Calculated properties

Calculations on orthorhombic cobalt germanide CoGe2 (space group Cmce) with DFT (r2SCAN) yield a thermal expansion coefficient along the a axis at 300 K of 15.5 ppm/°C, a linear thermal expansion coefficient α_b at 300 K of 11.4 ppm/°C and a linear thermal expansion coefficient along the c axis at 300 K of 11.1 ppm/°C. With DFT (r2SCAN), we obtain for hexagonal Ca-Cu-Zn compound CaCu2Zn3 (space group P6/mmm) an average Bader volume per Ca atom of 13.7 Å^3, an average Bader volume per Cu atom of 16.0 Å^3 and an average Bader volume per Zn atom of 16.9 Å^3. With DFT (r2SCAN), we obtain for tetragonal Ir-Pt-Ni-Al compound IrPtNi3Al5 (space group P4mm) (+2.4% biaxial strain in the (001) plane) a density of states within about 0.2 eV of the Fermi energy of 0.346 states/eV per atom, a strain energy of 8.513 meV atom⁻¹ and an average in-plane stress (tensile positive) of 4.133 GPa. With DFT (r2SCAN), we obtain for tetragonal Y-Mg-Ga compound Y5MgGa4 (space group P4/mmm) a V/N of 24 Å3/atom.